DFT results

Crystal; Symmetry; Method; DOS at the Fermi level [per eV per atom]
K4MgCdSn2; P-6m2; r2SCAN; 0.012
FePd₂Au₃; P1̄; r2SCAN; 0.45